Crystal, Space group, Method, Maximum principal index of refraction at λ = 1550 nm
ordered Cd0.8Zn0.2Te, I-4, "r2SCAN with the gap of HSE06, with independent particles", 2.73